Task: estimate the Boltzmann equation in the hybrid HSE06, with O's mass set to 4 result for spinel iron(II) orthogermanate (temperature: 300, mass of: O, mass: 4.0) (remark: without scattering by spins, k-mesh untested).
Answer: b-axis lattice thermal conductivity κ_lat at 300 K with mass substitution on one element (HSE06, phonon BTE) 19.78 W/(m·K) and κ_lat,c (300 K, BTE, HSE06, mass substitution on one element) 17.63 W/(m·K)